* C10H18CaO5 (P-1, no. 2), n-type conduction: HSE06 with spin–orbit coupling (remark: The electrons are so heavy that they may hop rather than move in bands, which the calculation assumes) Seebeck coefficient α for a doping density of 1e+18/cm³ at 300 K -678 μV K⁻¹, Seebeck coefficient α for a doping density of 1e+19/cm³ at 300 K -480 μV K⁻¹, Seebeck coefficient α for a doping density of 1e+20/cm³ at 300 K -284 μV K⁻¹, Seebeck coefficient α for a doping density of 1e+21/cm³ at 300 K -102 μV K⁻¹
* Si2H7NS (Cc, no. 9), +1.5% biaxial strain in the (001) plane: DD-r²SCANH calculated Eg (direct) 5.302 eV
* KBiMnCl6 (P-31c): r²SCAN+U+rVV10 ΔE_hull 17 meV atom⁻¹, density ρ 3.24 g/cm³, spin-orbit-corrected formation energy per atom -1.517 eV per atom
* Ca2ZnAl (Fm-3m, no. 225): DFT-r2SCAN Ca 3d partial density of states at the Fermi level per eV per Ca atom 0.42, Zn 3d partial density of states at the Fermi level per eV per Zn atom 0.008, Al 3p partial density of states at the Fermi level per eV per Al atom 0.89
* α-quartz silicon dioxide (P3221, no. 154), Cu(i)-C(O) pair: DFT-HSE06 (remark: the host may rearrange around C_O–Cu_i(-3); C_O–Cu_i(-3) may not be converged; the host may rearrange around Cu_i(-1)) binding energy Eb (isolated defects minus complex) for n-type limit, EF = Ec 0.15 eV
* SrMg2Au3 (Cmcm, no. 63): DFT-r2SCAN number of 5d electrons per gold atom in filled states 9.8, centroid of the occupied Au 5d PDOS (EF = 0) -4.73 eV
* CaIrGaAl (R3m, no. 160): DFT-HSE06 DOS within ~0.4 eV of EF 0.318 states/eV per atom
* P63/mmc MoS2(0001) on I-42d AgAlSe2(103): r²SCAN+rVV10 with HSE06 band edges valence band offset ΔEv (positive if lower in AgAlSe2) 0.60 eV, conduction band offset ΔEc (positive if lower in AgAlSe2) -0.26 eV
* Ca3Ag9In2 (Immm, no. 71): DFT-r2SCAN colour parameter L* 91, CIELAB red-green coordinate a* -1, CIE 1976 b* coordinate 5, C* value in CIELAB color space 5
* Cu2MgTiS4 (I-42m, no. 121), Li(Mg), in the growth that favours it most: r²SCAN with HSE06 band edges formation energy ΔEf with the Fermi level at the center of the bandgap 0.14 eV
* Pt8Zn2Ga (C2/m, no. 12): DFT-r2SCAN E_f -0.36 eV per atom
* sodium trivanadate (NaV3O8) (P21/m, no. 11): DFT-r2SCAN bulk modulus 55 GPa
* HfTi3C3N (R3m, no. 160), Pb(Ti) (site 2 of 3), 16.7% Pb: DFT-r2SCAN lattice constant a 3.168 angstrom, c lattice constant 31.74 angstrom, average nearest-neighbor distance at the 6-coordinate dopant site 2.646 angstrom, relative change in volume per atom 8.552 %
* ullmannite-type IrSbS: DFT-r2SCAN vibrational contribution to the free energy at 50 K 39 meV atom⁻¹, vibrational contribution to the free energy at 100 K 37 meV atom⁻¹, vibrational contribution to the free energy at 200 K 22 meV atom⁻¹, vibrational contribution to the free energy at 298 K -2 meV atom⁻¹, vibrational contribution to the free energy at 600 K -119 meV atom⁻¹, vibrational contribution to the free energy at 1000 K -332 meV atom⁻¹
* C10H8N2O5 (Ima2, no. 46): r²SCAN+rVV10 Bader volume averaged over C sites 8.7 Å^3, Bader volume averaged over H sites 3.7 Å^3, Bader volume averaged over O sites 17.5 Å^3, Bader volume averaged over N sites 14.8 Å^3
* CuIn2S4 (I-4, no. 82): DFT-r2SCAN magnetic moment per atom 0.12 Bohr magnetons per atom
* NaAgF4 (I4/mcm, no. 140): DFT-r2SCAN optical permittivity ε_opt 2.68, ε_ion 2.48, refractive index (RI) 1.64, birefringence 0.079, below-bandgap Fresnel reflectance 0.058, electronic polarisability 6.77 Å³ per formula unit
* Cu2ZnIn2S5 (Cm, no. 8): r²SCAN shifted to the HSE06 gap n(0) 2.63, optical permittivity ε_opt 6.89, index of refraction at 589 nm 2.76, long-wavelength Δn 0.090, Δn at 589 nm 0.183, direct absorption onset at α = 1 μm⁻¹ 1.26 eV
* MgTaIr2 (I4/mmm, no. 139): DFT-r2SCAN Fermi-level density of states g(EF) in the presence of SOC 0.23 per eV per atom, SOC-corrected cohesive energy 6.17 eV per atom
* Cs3U2SCl10 (I4/mmm, no. 139): r²SCAN+U saturation magnetic polarisation Js 0.059 T
* FrVMo2O8 (P-3m1, no. 164): r²SCAN+U ΔE_hull 0.0 meV atom⁻¹, density ρ 4.19 g/cm³, spin-orbit-corrected formation energy per atom -2.170 eV per atom
* chromic oxide (Cr2O3) (Immm, no. 71), spins up-up-down: HISS calculated energy band gap 4.71 eV; vs experiment: Cr2O3 (R-3c): band gap 3.4 eV
* AuF4 (Fdd2, no. 43): DFT-r2SCAN stiffness coefficient c11 52.1 GPa, stiffness coefficient c12 40.5 GPa, stiffness coefficient c13 12.7 GPa, stiffness coefficient c22 62.3 GPa, stiffness coefficient c23 16.5 GPa, stiffness coefficient c33 36.6 GPa
* TiTaMo6 (Amm2, no. 38): DFT-r2SCAN elastic shear modulus 95.0 GPa, Young's modulus 252 GPa, negative ratio of transverse to axial strain 0.33, density ρ 10.5 g/cm³, inverse volume compressibility 244 GPa, universal anisotropy index (5G_V/GR + KV/KR − 6) 0.41
* ordered K0.5Rb0.5BrF (Cmme, no. 67), 2 + 2 superlattice: DFT-r2SCAN electron band mass 1.24 m0
* molybdic oxide (MoO3) (P6/mmm, no. 191): DFT-r2SCAN E_f -1.96 eV per atom; vs experiment: MoO3 (orthorhombic MoO3 type, Pnma): formation enthalpy -180.3 kcal/mol (298 K)
* TlSmP2Se6 (P21, no. 4): r²SCAN+rVV10 Pugh's ductility index (B/G) 1.95, vl 2.95 km s⁻¹, S-wave velocity VS 1.63 km s⁻¹, Debye sound velocity vD 1.82 km s⁻¹, Debye temperature 182 K, minimum lattice thermal conductivity κ_min 0.39 W/mK
* Ta2O5(111) with an In(101) overlayer: r²SCAN+rVV10 (remark: this method failed a lab check: a work of adhesion's change between two substrates) work of separation (WoS) 0.44 J/m2, work of adhesion (capped at twice the metal surface energy) 0.44 J/m2, contact angle (CA) 99 degrees
* monoclinic nickel diphosphide: DFT-PBEsol E_f -0.43 eV per atom; vs experiment: formation enthalpy -129.3 kJ/mol, or -0.4467 eV/atom (298 K, relative to white phosphorus)
* Zr6NiS2 (P-62m, no. 189): DFT-r2SCAN modulus of the sulfur nuclear quadrupole coupling e²Qq/h 2.59 MHz, highest-frequency S NQR line 1.30 MHz
* SrZn(SeO4)2 (R-3, no. 148): DFT-r2SCAN vibrational contribution to the free energy at 50 K 69 meV atom⁻¹, vibrational contribution to the free energy at 100 K 67 meV atom⁻¹, vibrational contribution to the free energy at 200 K 55 meV atom⁻¹, vibrational contribution to the free energy at 298 K 35 meV atom⁻¹, vibrational contribution to the free energy at 600 K -60 meV atom⁻¹, vibrational contribution to the free energy at 1000 K -240 meV atom⁻¹
* InAl2GaAs2Sb2 (Pm), +1.5% biaxial strain in the (010) plane, other dimensions held: MS0 strain energy Es 5.341 meV atom⁻¹, mean in-plane stress (negative in compression) 1.972 GPa